First-principles data

crystal & space group & method & result \\
\hline
orthorhombic Al5NiPt4 & Cmmm, #65 & DFT-r2SCAN & cell volume (20 atoms) 278.5 Å³; volume per atom 13.93 Å³ \\
BaAuH & P4/nmm & DFT-r2SCAN & cell volume (Z = 2) 146.7 Å³ \\